Calculated properties

| compound | space group | method | remark | result |
|---|---|---|---|---|
| delafossite CuFeO2 | R-3m | AM05 | doubtful: it relaxed to a cell whose proportions differ from the given one's by over 8% | volume of the unit cell (hexagonal axes) 115.9 Å³; number of atoms in the cell 12 |
| W4GeSi7 | P4mm | r2SCAN | - | volume of the unit cell 163.4 Å³; number of atoms in the cell 12 |
| Rh5Ir3AuBe | P4mm | r2SCAN | - | volume of the unit cell (Z = 1) 136.0 Å³ |
| cubic Sc3In | - | LAK | - | volume of the unit cell (Z = 1) 97.14 Å³; volume per atom 24.28 Å³ |
| Zr2Ir3Ga | P63/mmc | r2SCAN | - | volume of the unit cell (Z = 2) 199.2 Å³ |
| GdErV2O8 | I-4m2 | PBE | - | volume of the unit cell (Z = 2) 330.6 Å³ |
| C4H6N6Se3 | C2/c | r2SCAN+D3(BJ) | - | volume of the unit cell 947.2 Å³; number of formula units Z 4 |
| Ag5Sn3 | C2/m | PET-OMAD-S (machine-learned potential) | - | volume of the unit cell (16 atoms) 316.3 Å³; volume per atom 19.77 Å³ |
| BSe | R-3m | rev-vdW-DF2 | - | volume of the unit cell (hexagonal axes, 12 atoms) 196.0 Å³ |
| NbMo2Al | P4/mmm | r2SCAN | - | volume of the unit cell (Z = 1) 63.80 Å³ |
| B1 magnesium telluride | - | HSE06 | - | volume of the unit cell (Z = 4) 207.9 Å³; volume per atom 25.99 Å³ |
| RuMo2Si2 | C2/m | PET-OMat-S (machine-learned potential) | - | volume of the unit cell (20 atoms) 287.1 Å³ |
| HgAl2SnO6 | R-3 | HSE06 | - | volume of the unit cell (hexagonal axes, Z = 3) 376.4 Å³ |
| Ba2TlTaO6 | Fm-3m | HSE06 | - | volume of the unit cell (40 atoms) 594.9 Å³ |
| full-Heusler Co2FeGe | - | revPBE+D3 | - | volume of the unit cell 181.3 Å³; number of atoms in the cell 16 |
| TaWCN | Cm | r2SCAN | - | volume of the unit cell 85.12 Å³; number of atoms in the cell 8 |
| BaSrZr2O6 | P4/mmm | PET-OMat-S (machine-learned potential) | - | volume of the unit cell 148.6 Å³; number of atoms in the cell 10; volume per atom 14.86 Å³ |
| MgAgZn2Se4 | Ama2 | r2SCAN+SOC | - | volume of the unit cell (Z = 4) 781.5 Å³ |
| PbSrZr2O6 | I-42m | PBE | - | volume of the unit cell (Z = 2) 286.0 Å³; volume per atom 14.30 Å³ |
| CsKH2Cl4 | I422 | SevenNet-0+D3(BJ) (machine-learned potential) | - | volume of the unit cell (16 atoms) 418.5 Å³ |
| Na2RbAsF6 | Fm-3m | r2SCAN | - | volume of the unit cell (Z = 4) 779.9 Å³ |
| In2Ga2PSb3 | P3m1 | r2SCAN+D3(BJ)-ATM | - | volume of the unit cell 233.6 Å³; number of formula units Z 1 |
| LaFBrI | R3m | vdW-DF-C09 | - | volume of the unit cell (hexagonal axes, 12 atoms) 331.4 Å³ |
| Ti4MoCo3 | P4/mmm | r2SCAN | - | volume of the unit cell 110.6 Å³; number of formula units Z 1; volume per atom 13.83 Å³ |